DFT results

## RuPt2 (No. 194)
r2SCAN+rVV10 results
total magnetization per formula unit: 0.00 μB

## Li2CoSn3O8 (No. 166)
r2SCAN results
remark: the magnetic order is undecided
net magnetic moment: 3.00 μB per formula unit